DFT results

Hg2SeS in No. 122; G0W0 from r²SCAN; reduction in band dispersion at EF by G₀W₀ corrections to r²SCAN: -20 %; occupied band width W_occ (G0W0 starting from r²SCAN): 7.71 eV; quasiparticle residue ZF at the Fermi surface in G₀W₀ starting from r2SCAN: 0.724